We ran DFT-r2SCAN on Th7Rh3 (P6_3mc) and found that its density ρ is 11.76 g/cm^3, its decomposition energy (negative if stable) is -9 meV/atom, its cohesive energy of the solid is 6.40 eV/atom and its total density of states (TDOS) at EF is 1.05 per eV per atom. In the lab, it shows a density of 11.5 g/cm³ (D10_2, pycnometry).